Computed values

| crystal | symmetry | functional | remark | result |
|---|---|---|---|---|
| tetragonal Ag₃SbTe₄ | I4̄2m, No. 121 | r2SCAN | - | unit-cell volume (16 atoms) 531.5 Å³; volume per atom 33.22 Å³ |
| NaLiBa2F6 | Fm-3m | PBEsol | - | unit-cell volume 535.6 Å³; number of formula units Z 4; volume per atom 13.39 Å³ |
| monoclinic Ga₄Mn₂RhRu₅ | Cm, No. 8 | CHGNet 0.3.0 (machine-learned potential) | not the ground state | unit-cell volume (Z = 2) 329.1 Å³ |
| trigonal As₂LiLuZn | P3m1, No. 156 | r2SCAN | - | unit-cell volume 97.35 Å³; number of atoms in the cell 5; volume per atom 19.47 Å³ |
| Mg2MoB6 | P6/mmm | r2SCAN | - | unit-cell volume 81.18 Å³; number of atoms in the cell 9 |
| brannerite-type magnesium metavanadate | C2/m, No. 12 | r2SCAN+U | - | unit-cell volume 201.8 Å³; number of atoms in the cell 18 |
| cubic magnesium oxide | F4̄3m, No. 216 | RPBE | - | unit-cell volume 100.5 Å³; number of atoms in the cell 8 |
| FeCu5 | C2/m | r2SCAN | - | unit-cell volume (12 atoms) 139.2 Å³ |
| SnCd3STe3 | Pm | N12 | - | unit-cell volume 219.5 Å³; number of formula units Z 1 |
| hexagonal CdCu₃MgSn | P6₃mc, No. 186 | HSE12 | - | unit-cell volume 199.4 Å³; number of atoms in the cell 12; volume per atom 16.62 Å³ |
| monoclinic SSb₆Se₆Te₂ | Cm, No. 8 | rev-vdW-DF2 | - | unit-cell volume (30 atoms) 845.8 Å³; volume per atom 28.19 Å³ |
| CaLa2Ir | R-3m | r2SCAN | - | unit-cell volume (hexagonal axes) 457.3 Å³; number of atoms in the cell 12 |
| tetragonal AlMoSb | I4mm, No. 107 | TM | - | unit-cell volume (6 atoms) 100.6 Å³ |
| tetragonal AsIr₂LaSi | I4mm, No. 107 | rMS-RPBEl | - | unit-cell volume (Z = 2) 177.8 Å³ |
| tetragonal SiTiV | I4/mmm, No. 139 | HSE03 | - | unit-cell volume 170.0 Å³; number of formula units Z 4; volume per atom 14.17 Å³ |
| tetragonal Co₄Ni₄Pt | I4/mmm, No. 139 | EAM (force field) | - | unit-cell volume 202.6 Å³; number of atoms in the cell 18 |
| orthorhombic C₂NbW | Pmm2, No. 25 | r2SCAN | - | unit-cell volume (4 atoms) 43.90 Å³ |
| tetragonal CuNdNiSi₂ | I4̄m2, No. 119 | r2SCAN | - | unit-cell volume (Z = 2) 159.6 Å³ |
| triclinic CsIn₂KO₂ | P1, No. 1 | MACE-MPA-0 (machine-learned potential) | - | unit-cell volume (6 atoms) 165.6 Å³ |
| monoclinic Sc₅SiTe₅ | C2/m, No. 12 | r2SCAN+rVV10 | - | unit-cell volume (Z = 2) 575.3 Å³ |
| monoclinic As₃B₅GaN₃ | Cm, No. 8 | r2SCAN | - | unit-cell volume (24 atoms) 294.5 Å³; volume per atom 12.27 Å³ |
| orthorhombic AlCo₂Rh₂Ti₂Zn | Fmm2, No. 42 | r2SCAN | - | unit-cell volume (64 atoms) 839.0 Å³ |
| B2 MoW | Pm3̄m, No. 221 | MS2 | - | unit-cell volume 31.06 Å³; number of formula units Z 1 |
| CuIn3P2Te2 | Fmm2 | r2SCAN | - | unit-cell volume 891.5 Å³; number of atoms in the cell 32 |